BaGa4O7 in P-31c / derived from a search for surface states (r2SCAN) (remark: may differ on a face or cut of like energy) / share of the crystal's semilocal gap that the face keeps 90 %